Simulation summary

At the r²SCAN level, a Mn_Al center in a-Al40O60 (mean over sites, Fermi level at the valence band's top, against δ-Mn and fcc Al) (remark: the same calculation in HSE06 failed its lab check; a learned potential made the glass) shows a defect formation energy E_f in the +2 charge state of 3.02 eV, a defect formation energy E_f in the +1 charge state of 2.55 eV, a defect formation energy E_f in the 0 charge state of 3.46 eV and a defect formation energy E_f in the -1 charge state of 6.04 eV.

According to r²SCAN, a Li_i center in a-La40O60 (mean over sites, Fermi level at the valence band's top, against bcc Li) (remark: the same calculation in HSE06 failed its lab check; a learned potential made the glass) has a defect formation energy E_f in the +1 charge state of -3.19 eV and a defect formation energy E_f in the 0 charge state of 0.24 eV.

According to r²SCAN, an Ag_i center in a-Sc40O60 (mean over sites, Fermi level at the valence band's top, against fcc Ag) (remark: the same calculation in HSE06 failed its lab check; a learned potential made the glass) has a defect formation energy E_f in the +3 charge state of -0.67 eV, a defect formation energy E_f in the +2 charge state of 0.03 eV, a defect formation energy E_f in the +1 charge state of 0.51 eV, a defect formation energy E_f in the 0 charge state of 3.99 eV and a defect formation energy E_f in the -1 charge state of 7.05 eV.

At the r²SCAN level, interstitial N in amorphous AlN (mean over sites, Fermi level at the valence band's top, against N2 molecules) (remark: the same calculation in HSE06 failed its lab check in oxides; a learned potential made the glass) shows a defect formation energy E_f in the +1 charge state of 1.26 eV, a defect formation energy E_f in the 0 charge state of 1.63 eV, a defect formation energy E_f in the -1 charge state of 2.22 eV, a defect formation energy E_f in the -2 charge state of 4.34 eV and a defect formation energy E_f in the -3 charge state of 5.96 eV.